Q: What does Tersoff (force field) give for wurtzite beryllium monoxide (P6₃mc, No. 186)?
A: The unit cell volume (Z = 2) is 29.66 Å³.

Q: What does MEAM (force field) give for Ni (Im-3m)?
A: The unit cell volume (2 atoms) is 21.82 Å³.

Q: What does MACE-MPA-0 (machine-learned potential) give for SnGe2WO8 (Cmm2)?
A: The unit cell volume (24 atoms) is 266.7 Å³.

Q: What does r2SCAN+SOC give for ZrTiZn₂Cu₂In₂ (P4̄m2, No. 115)?
A: The unit cell volume is 131.0 Å³ and the number of formula units Z is 1.

Q: What does hybrid DFT (HSE06) give for PbTi(BO₃)₂ (R3̄, No. 148)?
A: The volume of the unit cell (hexagonal axes, 30 atoms) is 343.5 Å³.

Task: estimate the revTPSS result for SnHfO₄ (I4₁/a, No. 88).
Answer: volume of the unit cell (24 atoms) 270.9 Å³

Task: estimate the DFT (PBEsol) result for BaAuRhP₂ (I4̄m2, No. 119).
Answer: cell volume (Z = 2) 204.7 Å³

Q: What does DFT (r2SCAN) give for BaAg₂Ga (R3̄m, No. 166)?
A: The cell volume V (hexagonal axes) is 318.7 Å³ and the number of formula units Z is 3.

Task: estimate the DFT-LDA result for InAlAsBi (P3m1, No. 156).
Answer: unit cell volume 115.8 Å³ and number of formula units Z 1

Task: estimate the SevenNet-0 (machine-learned potential) result for MnSb₂ (manganese diantimonide) (Pa3̄, No. 205).
Answer: unit cell volume (12 atoms) 256.1 Å³

Task: estimate the HISS result for TaVC2 (P4/mmm).
Answer: unit cell volume 39.55 Å³, number of formula units Z 1 and volume per atom 9.889 Å³

Task: estimate the r2SCAN+U result for Ga₄V₂O₉ (C2/c, No. 15).
Answer: volume of the unit cell (Z = 4) 591.6 Å³